When Mg2Cr2O7 (C2/m) is calculated with DFT (LDA), the net moment is 2.00 μB/formula unit.

When rhombohedral MnAsO3 (R3m, rhombohedral) is calculated with DFT-PBEsol (remark: another spin order may be lower), the net moment is 4.0 μB/formula unit.

When monoclinic MnAl2B6 (C2/m, monoclinic) is calculated with DFT-PBEsol (remark: another spin order may be lower), the net moment is 1.76 μB/formula unit.

When tetragonal KVCl4 (I41/amd, tetragonal) is calculated with r2SCAN+U+rVV10, the net moment is 2.00 μB/formula unit.

When hexagonal In3TeSe2 (P63cm, hexagonal) is calculated with r2SCAN+rVV10, the net moment is 0.00 μB/formula unit.

When Mn2Rh3Al (Cmmm) is calculated with DFT-r2SCAN, the net moment is 0.00 μB/formula unit.

We ran r2SCAN+rVV10 on tetragonal In4AsP3 (I-42m, tetragonal) and found that its net moment is 0.00 μB/formula unit.

When cubic MnRh2O4 (Fd-3m, cubic) is calculated with r2SCAN+U, the net moment is 0.00 μB/formula unit.